DFT results

Sr₃Ca₃Pt₃Ag₂Au (C2) | DFT-HSE06 | DOS near EF (about ±0.4 eV) 0.340 states/eV per atom
HfZrNi₂Si₄ (P4mm) | DFT-HSE06 | DOS near EF (about ±0.4 eV) 0.446 states/eV per atom
fluorite-type PtIn₂, aluminum on the platinum site (AlPt), substituted fraction x = 1/8 | TM | DOS near EF (about ±0.4 eV) 0.376 states/eV per atom
Ca₂Mg₂Au₄AlGa (C222) | r²SCAN+D3(BJ) | DOS near EF (about ±0.4 eV) 0.430 states/eV per atom